Q: What does r2SCAN meta-GGA give for Hf$_{0.83}$La$_{0.12}$Al$_{0.05}$O$_{1.92}$ glass (remark: a learned potential made the glass)?
A: The static relative permittivity is 19.366.

Q: What does r2SCAN meta-GGA give for amorphous Ge31Sb29S40 (remark: a learned potential made the glass)?
A: The static relative permittivity is 20.151.